With PBE0, we obtain for a tantalum atom occupying a hafnium lattice site neighboring the hydrogen interstitial (Ta_Hf–Hᵢ) in o-HfO₂ in Pca2₁, #29 a transition level above valence band (+2/0) of 4.15 eV, a transition level above valence band (0/-1) of 5.22 eV, a transition level above valence band (-1/-2) of 5.53 eV and a transition level above valence band (-2/-3) of 5.63 eV.
Calculations on ScPd9Au2 in P4/mmm with r2SCAN meta-GGA yield a shear modulus of 49.9 GPa, a Young's modulus of 137 GPa, a Poisson ratio of 0.37, a density of 12.4 g/cm³, a hydrostatic bulk modulus of 171 GPa and a universal anisotropy index of 1.4.
Calculations on tetragonal YBa₂O₃F in P4/nmm, #129 with HSE06 hybrid DFT yield a calculated smallest direct gap of 4.941 eV.
Calculations on monoclinic FrBrCl in C2/m, #12 (pressurized to 2 GPa) with r2SCAN meta-GGA (remark: without LO-TO splitting) yield a top optical phonon of 249 cm-1.
With HSE06 hybrid DFT, we obtain for a strontium atom occupying a lanthanum lattice site (Sr_La) (site 1 of 3) in rhombohedral Y₃La₅S₈ in R-3m, #166 (site fraction 1/10) a substitution energy of 0.4 eV.
With r2SCAN meta-GGA, we obtain for orthorhombic Cr₂PrB₆ in Immm, #71 a mean Bader basin volume (Pr) of 16.9 Å³, a mean Bader basin volume (Cr) of 8.8 Å³ and a mean Bader basin volume (B) of 8.7 Å³.
With r2SCAN meta-GGA, we obtain for Sc3Al in P63/mmc a density of 3.08 g/cm³, an energy above competing phases of -13 meV/atom, a cohesive energy of 4.21 eV/atom and a states at Fermi level of 0.84 per eV per atom.
With r2SCAN meta-GGA, we obtain for orthorhombic SnGa₆Mg₂ in Imm2, #44 an electrons per atom (filled shells, Sn 5p) of 2.1 and a band centre from the Fermi level (filled shells, Sn 5p) of -3.35 eV.
With TM, we obtain for monoclinic Cd₂Zn₃MgS₂Se₄ in Cm, #8 (remark: doubtful: it includes the strain energy of another functional's geometry) an energy of formation of -0.7 eV/atom.
With r2SCAN meta-GGA, we obtain for trigonal TaSrAsO₆ in P312, #149 a largest Pockels coefficient of 4.03 pm/V, a largest n3r of 31.5 pm/V and a largest n3r over the permittivity along the field of 2.14 pm/V.
With DFT (PBEsol), we obtain for Sb substituting for Te (site 2 of 4) in Te in P212121 (1 in 32) a substitution energy of 0.4 eV.
With WC, we obtain for a (001)-oriented surface of monoclinic LaBrI₂ in P2₁/m, #11 (d_slab = 22.5 Å) a surface ionization energy of 6.5 eV.
Calculations on hexagonal Sn₅Rh₆B₂ in P-62m, #189 with r2SCAN meta-GGA yield a plasma energy (a) of 3.3 eV and a plasma energy (c) of 3.7 eV.
Calculations on BaNd2PdO5 in P4/mbm (at 600 K) with r2SCAN meta-GGA yield a lattice thermal conductivity (a) of 1.7 W/(m K), a lattice thermal conductivity (b) of 1.7 W/(m K) and a lattice thermal conductivity (c) of 1.8 W/(m K).
With HSE06 hybrid DFT, we obtain for p-type carriers in tetragonal TbSF in P4/nmm, #129 a Seebeck coefficient at 300 K (doping 1e+18 per cm³) of 572 μV/K, a Seebeck coefficient at 300 K (doping 1e+19 per cm³) of 374 μV/K, a Seebeck coefficient at 300 K (doping 1e+20 per cm³) of 186 μV/K and a Seebeck coefficient at 300 K (doping 1e+21 per cm³) of 35 μV/K.
Calculations on SnGeS2 in Pmc21 with r2SCAN with spin–orbit coupling (remark: The undoped crystal's own electrons and holes change the coefficient by 10 μV/K or more up to 10¹⁸ per cm³ at 900 K, and the second set's often at heavier doping and lower temperature too. Those values hang on the gap, and on giving electrons and holes the same relaxation time. r2SCAN usually makes a gap too narrow. HSE06 gives these bands a gap of 1.28 eV) yield a undoped Seebeck coefficient with scattering by density of states (900 K) of -158 μV/K.